compound & symmetry & system & theory & remark & result \\
\hline
HoS(100)/TeO2(100) interface & - & - & r2SCAN+rVV10 & this method failed a lab check: work of separation & work of separation 3.11 J/m² \\
CoCrPt2 & P4/mmm, No. 123 & - & HISS & doubtful: the cell isn't fully relaxed & lowest optical phonon frequency at Γ (imaginary shown as negative) 121.9 cm⁻¹ \\
CMg2NZr4 & P-3m1, No. 164 & - & TM & - & density of states within about 0.4 eV of the Fermi energy 0.677 states/eV per atom \\
Rb2PdCl3F & Amm2 & - & r2SCAN+rVV10 & - & energy above the ground-state hull 5 meV per atom; cohesion energy 3.41 eV atom⁻¹; density 3.49 g/cc \\
LiNaTe & Pnma, No. 62 & - & PBEsol & - & lowest optical phonon frequency at Γ (imaginary shown as negative) 53.30 cm⁻¹; average electronic part of the relative permittivity 5.461; isotropically averaged refractive index n(λ → ∞) 2.337 \\
CoRuS2 & P-4m2 & - & r2SCAN+rVV10 & - & magnetic moment per atom 0.00 Bohr magnetons per atom \\
Hf2N2O & P1, No. 1 & C_{O} center, site 1a at 0.24 0.78 0.74 & HSE06 & further charges may be stable & trap level E_t − E_v (0/-) 0.59 eV; trap depth E_c − E_t (0/-) 2.57 eV; trap level E_t − E_v (-/2-) 1.20 eV; trap depth E_c − E_t (-/2-) 1.96 eV \\
Br8In5Mn & R3m, No. 160 & - & HSE06 & - & max. abs. magnetic moment per Mn atom (within atomic spheres) 4.40 Bohr magnetons; max. abs. magnetic moment per In atom (within atomic spheres) 0.24 Bohr magnetons \\
yttrium sulfide & Pnma, No. 62 & Li_{i} center & HSE06 & - & trap level E_t − E_v (+/0) 1.43 eV; trap depth E_c − E_t (+/0) 0.02 eV \\
RhW & Pmma, No. 51 & +2.4% biaxial strain in the (010) plane & PBEsol & - & lowest optical phonon frequency at Γ (imaginary shown as negative) 76.13 cm⁻¹ \\
B6HfTa4 & Cmmm, No. 65 & - & r2SCAN & - & Hf 5d orbital occupancy per atom 3.1; band center ε_5d − E_F of occupied Hf states -4.47 eV; Ta 5d orbital occupancy per atom 3.9; band center ε_5d − E_F of occupied Ta states -3.52 eV; B 2p orbital occupancy per atom 2.5; band center ε_2p − E_F of occupied B states -5.07 eV \\
La2Ni4PtSb3 & P-4m2, No. 115 & - & r2SCAN & - & position of the reflectivity dip 390 nm; reflectance at the dip 35 % \\
Al2AuKO4 & P-3m1, No. 164 & 2 + 2 superlattice & HLE17 & - & m_h* (harmonic average over directions) 4.357 m_e \\
Y5Mo2C7 & Cmmm & - & r2SCAN & metallic, and in good metals electrons carry most of the heat & ratio of bulk to shear moduli (K/G) 1.81; longitudinal sound velocity 6.65 km s⁻¹; speed of sound (transverse waves) 3.75 km s⁻¹; Debye-averaged speed of sound 4.17 km s⁻¹; T_D 508 K; minimum lattice thermal conductivity κ_min 1.3 W/(m·K) \\
Ca3MgSr & Pm-3m, No. 221 & - & r2SCAN & - & C11 21.1 GPa; C12 16.2 GPa; C44 10.4 GPa \\
NaO6RuSr3 & R-3c, No. 167 & - & HSE06 with independent particles, at long wavelengths & - & static birefringence Δn (HSE06, IPA) 0.006; long-wavelength refractive index (HSE06-IPA) 2.06 \\
IrMoNbRh & Pmmm, No. 47 & - & r2SCAN & - & atomic volume 15.1 Å³/atom \\
AlLa3NiS7 & P63, No. 173 & - & r2SCAN & - & single-axis rms displacement u_rms (La, 0 K) 0.038 Å; single-axis rms displacement u_rms (Ni, 0 K) 0.048 Å; single-axis rms displacement u_rms (Al, 0 K) 0.051 Å; single-axis rms displacement u_rms (S, 0 K) 0.053 Å \\
columbite-type magnesium metavanadate & - & (0 1 0) surface, terminated by 2 O over 2 O, 2 O and MgV2, from the bulk band edges & r2SCAN & - & E_vac − E_CBM 6.05 eV \\
Cl6CuNa2Rh & R3, No. 146 & - & HSE06 & - & theoretical band-gap energy 1.92 eV \\
bilayer MnTe2 & - & - & r2SCAN+rVV10 & this method failed a lab check: work of separation & work of separation 0.374 J/m² \\
delafossite ScCuO2 & R-3m & -2.4% uniaxial strain along [1-100], other dimensions held & rigid-ion Morse (force field) & - & strain-induced change in total energy 5.363 meV per atom; uniaxial normal stress (compression negative) -5.720 GPa \\
TlSr2ScO5 & Ima2 & - & r2SCAN & - & hole effective mass along [001] 0.68 m_e; m_h* along b 1.2 m_e \\
bismuth magnesium titanate & R3, No. 146 & - & r2SCAN & - & powder d_eff 8.55 pm/V; largest nonlinear optical coefficient d with fundamental and second harmonic polarised in the same direction 11.0 pm/V; Miller δ 0.079 pm/V \\